InAsO3 in R3m, temperature: 300 / HSE06 / phonon thermal conductivity along c at room temperature from Boltzmann transport calculations with the HSE06 hybrid functional: 5.85 W/mK
chalcopyrite copper aluminum disulfide, temperature: 300 / HSE06 / phonon thermal conductivity along c at room temperature from Boltzmann transport calculations with the HSE06 hybrid functional: 6.14 W/mK